Simulation summary

Task: estimate the DFT-r2SCAN result for Mg$_{3}$Rh$_{2}$Pt [Cmmm].
Answer: electronic density of states at the Fermi level N(E$_{F}$) 0.38 per eV per atom

Q: What does r2SCAN+rVV10 give for Ni$_{3}$P$_{2}$ [P-4m2] (uniaxial [100] strain of +1%)?
A: The average volume per atom is 12 Å³ per atom.

Q: What does DFT-HSE06 give for Zr$_{3}$C$_{2}$ [P4/mbm] (lattice parameters set to Zr$_{3}$B$_{2}$ values)?
A: The D(E) averaged from about 0.2 eV below to about 0.2 eV above E$_{F}$ is 0.585 states/eV per atom.

Task: estimate the DFT-r2SCAN result for In$_{4}$GeS$_{4}$ [Pa-3] (remark: without LO-TO splitting).
Answer: ω$_{max}$(Γ) 328 cm⁻¹

Q: What does DFT-r2SCAN give for TaNiPdPt [I-4m2] (remark: metallic, and in good metals electrons carry most of the heat)?
A: The ratio of bulk modulus to shear modulus is 2.35, the longitudinal sound velocity is 5.05 km s⁻¹, the v$_{t}$ is 2.63 km s⁻¹, the mean acoustic wave velocity is 2.95 km s⁻¹, the characteristic Debye temperature Θ is 361 K and the κ$_{min}$ is 0.97 W/mK.

Q: What does r2SCAN+U give for La$_{2}$NiSnO$_{6}$ [P2$_{1}$/c]?
A: The Ni spin moment magnitude (with SOC) is 1.71 μ_B.

Q: What does DFT-r2SCAN give for LaPd$_{2}$F$_{11}$ [I4/mcm]?
A: The effective mass of electrons in the (001) plane is 2.2 mₑ and the electron m* (∥ c) is 1.8 mₑ.

Task: estimate the DFT-r2SCAN result for Hf$_{2}$PtNiSi$_{4}$ [Pm] (ε$_{biax}$ = +1.5% in the (001) plane).
Answer: D(E) averaged from about 0.2 eV below to about 0.2 eV above E$_{F}$ 0.283 states/eV per atom, ΔE vs. the undeformed cell 4.647 meV/atom and average in-plane normal stress (+ tensile, − compressive) 3.225 GPa

Q: What does r2SCAN+rVV10 with HSE06 band edges give for antifluorite Be$_{2}$C (111)/cubic InP (111)B?
A: The valence-band edge of Be$_{2}$C above that of InP is 0.448 eV and the conduction-band edge of Be$_{2}$C above that of InP is 0.976 eV.

Q: What does DFT-r2SCAN give for FrCuCoS2 [I-4m2]?
A: The calculated band gap is 0.7 eV.

Q: What does DFT-HSE06 give for Pt in an interstitial position (Pt$_{\mathrm{i}}$) in anatase titanium(IV) oxide?
A: The transition level ε(+4/+5) measured from the VBM is 0.24 eV, the transition level ε(+4/+5) measured down from the CBM is 3.42 eV, the transition level ε(+2/+4) measured from the VBM is 1.93 eV and the transition level ε(+2/+4) measured down from the CBM is 1.74 eV.

Task: estimate the DFT-HSE06 result for Th$_{2}$H$_{2}$TeSe$_{2}$ [R-3m].
Answer: calculated band gap 3.0 eV

Task: estimate the r2SCAN+rVV10 result for Ti$_{2}$PdBi [P-3m1].
Answer: DOS(E$_{F}$) (with SOC) 0.61 per eV per atom

Q: What does DFT-r2SCAN give for a (112) slab of Ba$_{3}$GeO$_{5}$ [I4/mcm] (outermost layer half a plane of Ba, subsurface O)?
A: The specific surface energy is 0.8 J m-2.

Task: estimate the DFT-r2SCAN result for BaMg2Ga2N4 [Cm] (at 300 K).
Answer: κ$_{L}$,a 7.6 W/mK, κ$_{ph}$ ∥ b 11 W/mK and κ$_{L}$ along c 6.7 W/mK

Q: What does DFT-PBEsol give for yttrium sulfofluoride (YSF) [P-6m2]?
A: The calculated band gap is 1.6 eV.

Q: What does r2SCAN+rVV10 with HSE06 band edges give for Pm-3m KMgF3(100) on P4mm BaTiO3(100)?
A: The valence-band edge of KMgF$_{3}$ above that of BaTiO$_{3}$ is -3.98 eV and the conduction-band edge of KMgF$_{3}$ above that of BaTiO$_{3}$ is 2.54 eV.

Task: estimate the r2SCAN + SOC result for holes in ZnTiO3 [R-3c].
Answer: maximum PF/τ at 300 K 20 ×10¹⁰ W/(m K² s), maximum PF/τ at 600 K 53 ×10¹⁰ W/(m K² s) and maximum PF/τ at 900 K 78 ×10¹⁰ W/(m K² s)

Task: estimate the HSEsol result for the (001) surface of HfCoSi2 [Cmcm] (5.8 Å film) (remark: doubtful: it includes the strain energy of another functional's geometry).
Answer: specific surface energy 2.0 J m-2

Q: What does DFT-r2SCAN give for Y$_{2}$Cu$_{2}$Sn [Immm]?
A: The Drude plasma energy ħΩ_p is 3.61 eV, the root mean square (RMS) electron velocity on the Fermi surface is 3.98 ×10⁵ m/s, the ρλ is 16.3 ×10⁻¹⁶ Ω m², the lowest free-carrier plasma energy is 3.08 eV, the maximum plasma frequency is 4.01 eV and the electrical resistivity times electron mean free path (ρ·λ) for transport along the best axis is 14.2 ×10⁻¹⁶ Ω m².

Q: What does DFT-r2SCAN give for Mg$_{2}$In$_{3}$Ga$_{2}$ [P-1]?
A: The V$_{zz}$(Mg) is 0.62 ×10²¹ V/m², the EFG asymmetry parameter η at the Mg site is 0.46, the absolute value of the nuclear quadrupole coupling constant of magnesium is 3.01 MHz, the highest ν$_{NQR}$(Mg) is 0.868 MHz, the V$_{zz}$(Ga) is 4.16 ×10²¹ V/m² and the EFG asymmetry parameter η at the Ga site is 0.89.

Q: What does optB86b-vdW give for Y$_{4}$As$_{3}$ [R-3m]?
A: The average volume per atom is 26 Å³ per atom.

Q: What does DFT-r2SCAN give for a (100) slab of cubic Laves phase HfW$_{2}$ (outermost layer half a plane of W, subsurface Hf)?
A: The specific surface energy is 3.4 J m-2.

Q: What does r2SCAN+U give for Sr$_{3}$Co$_{2}$RuO$_{9}$ [P1]?
A: The electronic density of states at the Fermi level N(E$_{F}$) is 0.39 per eV per atom.